First-principles data

At the PBEsol level, iron(III) niobate (FeNbO4) in Cmmm (remark: not the ground state) shows a cell volume V of 132.4 Å³ and a number of formula units Z of 2.